Simulation summary

Li₂MgGa (space group F4̄3m); r2SCAN; ρ(300 K) for 8 nm × 8 nm wire from r2SCAN 22.8 uOhm cm; phonon-limited mass resistivity at 300 K 23.6 μΩ cm g/cm³